First-principles data

MnNb2S6 (C2/m) by r2SCAN+rVV10 -> calculated band gap 0.1 eV
LiPu2Cl8 (C2/m) by HSE06 -> calculated band gap 0.0 eV
ZrSnSe4 (P2/m) by r2SCAN+rVV10 -> calculated band gap 0.0 eV
C8H14O10 (P21/c) by HSE06 -> calculated band gap 6.7 eV